Simulation summary

Within r²SCAN with HSE06 band edges, chromium substituting for antimony (CrSb) in kyawthuite (BiSbO4) (#15) is found to have a spectral width of the emission at T = 300 K (h⁺ capture, initial q = -2) of 0.54 eV.

Lithium substituting for calcium (LiCa) in CaPbF6 (#225) was studied in r²SCAN with HSE06 band edges (remark: further charges may be stable), where its PL FWHM (300 K, electron capture, initial charge 0) equals 0.82 eV.

Zirconium substituting for lanthanum (ZrLa) in La2Si2O7 (#1) (1a site at (0.31, 0.0, 0.49)) was studied in r²SCAN with HSE06 band edges (remark: further charges may be stable), where its spectral width of the emission at T = 300 K (h⁺ capture, initial q = 0) equals 0.70 eV.

Within r²SCAN with HSE06 band edges, dysprosium substituting for zinc (DyZn) in Zn2WO4 (#15) (remark: further charges may be stable) is found to have a spectral width of the emission at T = 300 K (h⁺ capture, initial q = -3) of 0.45 eV.

Within DD-RSH-CAM, O vacancy in orthorhombic-I HfO2 (Pbca) (site 8c at 0.0 0.02 0.74) (remark: further charges may be stable) is found to have a spectral width of the emission at T = 300 K (h⁺ capture, initial q = +1) of 0.71 eV.

Within HSE06 hybrid DFT, iridium substituting for gallium (IrGa) in monoclinic Ga2O3 (4i Wyckoff site with reduced coordinates (0.34, 0, 0.19)) is found to have a spectral width of the emission at T = 300 K (h⁺ capture, initial q = 0) of 0.59 eV.

Lu on Ge's site in Lu2Ge2O7 (P-1) (site 2i at 0.23 0.94 0.35) was studied in r²SCAN with HSE06 band edges, where its PL FWHM (300 K, electron capture, initial charge 0) equals 0.71 eV.

Within DD-RSH-CAM, rhenium substituting for silicon (ReSi) in 3C-SiC (#216) is found to have a PL FWHM (300 K, electron capture, initial charge +2) of 0.45 eV.

The fluorine self-interstitial (F_i) in LaSeF (#194) was studied in r²SCAN with HSE06 band edges, where its PL FWHM (300 K, electron capture, initial charge 0) equals 0.49 eV.

La on Ba's site in Ba2ZnMoO6 (Fm-3m) was studied in r²SCAN with HSE06 band edges (remark: further charges may be stable), where its spectral width of the emission at T = 300 K (h⁺ capture, initial q = 0) equals 0.61 eV.

A titanium-on-calcium antisite defect (TiCa) in Ca3Ti2O7 (#36) (crystallographic site 8b, atomic coordinates (0.19, 0.24, 0.08)) was studied in r²SCAN with HSE06 band edges (remark: further charges may be stable), where its spectral width of the emission at T = 300 K (h⁺ capture, initial q = +1) equals 0.65 eV.

A vacancy on the rubidium sublattice (VRb) in RbKS (#62) was studied in r²SCAN+rVV10 with HSE06 band edges (remark: further charges may be stable), where its PL FWHM (300 K, electron capture, initial charge 0) equals 0.41 eV.